Simulation summary

When LiFePb2O6 [#146] is calculated with MS-B86bl (remark: doubtful: the cell isn't fully relaxed; another spin order may be lower), the total magnetic moment is 1.19 μB per formula unit.